monoclinic BaCa₆ (C2/m, monoclinic) by r²SCAN (remark: metallic, and in good metals electrons carry most of the heat) -> ratio of bulk to shear moduli (K/G) 1.98, longitudinal elastic wave velocity (v_l) 3.58 km/s, sound velocity v_T (shear mode) 1.97 km/s, average elastic wave velocity v_m 2.19 km/s, Θ_D 182 K, minimum lattice thermal conductivity 0.33 W/(m K)
monoclinic C₄H₈CuN₄O₈ (C2/c, monoclinic) by r2SCAN+rVV10 -> ratio of bulk to shear moduli (K/G) 2.03, longitudinal elastic wave velocity (v_l) 4.68 km/s, sound velocity v_T (shear mode) 2.55 km/s, average elastic wave velocity v_m 2.85 km/s, Θ_D 405 K, minimum lattice thermal conductivity 1.2 W/(m K)